NiPZr4 in P4/mcc, tetragonal was studied in DFT (r2SCAN), where its EFG Vzz (Zr) equals 4.83 ×10²¹ V/m², its (Vxx − Vyy)/Vzz at the Zr site equals 0.34, its size of the Zr NMR quadrupolar coupling CQ equals 20.6 MHz, its highest NQR transition frequency for Zr equals 6.04 MHz, its EFG Vzz (Ni) equals 2.82 ×10²¹ V/m² and its (Vxx − Vyy)/Vzz at the Ni site equals 0.00.
Within r2SCAN+rVV10, C12H8CoN10 in C2/m, monoclinic is found to have an EFG Vzz (Co) of 12.8 ×10²¹ V/m², a (Vxx − Vyy)/Vzz at the Co site of 0.07, a size of the Co NMR quadrupolar coupling CQ of 130 MHz and a highest NQR transition frequency for Co of 27.8 MHz.
I4RbY in C2/c, monoclinic was studied in r2SCAN+rVV10, where its EFG Vzz (Rb) equals 2.85 ×10²¹ V/m², its (Vxx − Vyy)/Vzz at the Rb site equals 0.91, its size of the Rb NMR quadrupolar coupling CQ equals 9.21 MHz, its highest NQR transition frequency for Rb equals 5.21 MHz, its EFG Vzz (Y) equals 2.17 ×10²¹ V/m² and its (Vxx − Vyy)/Vzz at the Y site equals 0.34.
Within r2SCAN+U+rVV10, Cl6NaNiTl in P-31c, trigonal is found to have an EFG Vzz (Ni) of 0.108 ×10²¹ V/m², a (Vxx − Vyy)/Vzz at the Ni site of 0.00, a size of the Ni NMR quadrupolar coupling CQ of 0.424 MHz, a highest NQR transition frequency for Ni of 0.212 MHz, an EFG Vzz (Cl) of -12.6 ×10²¹ V/m² and a (Vxx − Vyy)/Vzz at the Cl site of 0.65.
Within DFT (r2SCAN), Bi2FeHf4 in I4/mcm, tetragonal is found to have an EFG Vzz (Hf) of 13.4 ×10²¹ V/m², a (Vxx − Vyy)/Vzz at the Hf site of 0.64, a size of the Hf NMR quadrupolar coupling CQ of 1089 MHz, a highest NQR transition frequency for Hf of 223 MHz, an EFG Vzz (Fe) of 2.24 ×10²¹ V/m² and a (Vxx − Vyy)/Vzz at the Fe site of 0.00.
Within DFT (r2SCAN), AlInPd2Ti2 in P-6m2, hexagonal is found to have an EFG Vzz (Ti) of -3.91 ×10²¹ V/m², a (Vxx − Vyy)/Vzz at the Ti site of 0.00, a size of the Ti NMR quadrupolar coupling CQ of 23.3 MHz, a highest NQR transition frequency for Ti of 5.00 MHz, an EFG Vzz (In) of 13.2 ×10²¹ V/m² and a (Vxx − Vyy)/Vzz at the In site of 0.01.
GeNi6Sn in P4/mmm, tetragonal was studied in DFT (r2SCAN), where its EFG Vzz (Sn) equals 1.91 ×10²¹ V/m², its (Vxx − Vyy)/Vzz at the Sn site equals 0.00, its EFG Vzz (Ge) equals -1.08 ×10²¹ V/m², its (Vxx − Vyy)/Vzz at the Ge site equals 0.00, its size of the Ge NMR quadrupolar coupling CQ equals 5.09 MHz and its highest NQR transition frequency for Ge equals 0.849 MHz.
Within DFT (r2SCAN), Ac3Cl3O6W in P63/m, hexagonal is found to have an EFG Vzz (Ac) of -8.98 ×10²¹ V/m², a (Vxx − Vyy)/Vzz at the Ac site of 0.64, an EFG Vzz (W) of -47.1 ×10²¹ V/m², a (Vxx − Vyy)/Vzz at the W site of 0.00, an EFG Vzz (O) of 4.21 ×10²¹ V/m² and a (Vxx − Vyy)/Vzz at the O site of 0.85.